Calculations on RhPd$_5$Pt$_4$ (C2/m) with DFT (r2SCAN) yield a bulk modulus of 215 GPa.
With r2SCAN+rVV10, we obtain for Na$_2$BaCeSe$_4$ (P2/m) an electron density of states mass of 23 m_e, an effective density of conduction states at 300 K of 2.8e+21 per cm³, a distance to the next conduction band of 0.00 eV, a hole mass of 1.3 m_e, a hole density of states mass of 3.1 m_e and an effective density of valence states at 300 K of 1.4e+20 per cm³.
Calculations on AlB2-type ScB2 (P6/mmm) (+3% uniaxial strain along [0001]) with DFT (PBEsol) yield a density of states within about 0.2 eV of the Fermi level of 0.327 states/eV per atom, a mean Fermi velocity of 5.999 10⁵ m/s, an energy relative to the unstrained cell of 9.726 meV/atom and a uniaxial stress, positive in tension of 10.37 GPa.
Calculations on F replacing Se in Sr$_2$GaAlSe$_5$ (Cmc2$_1$) (site 4a: 0 0.28 0.02) with hybrid DFT (HSE06) yield a transition level above valence band (+1/0) of 2.24 eV and a transition level below conduction band (+1/0) of 0.03 eV.